[r2SCAN] C12Hf6KO6RbTi9 [P-6c2]: conventional cell volume (70 atoms) = 858.9 Å³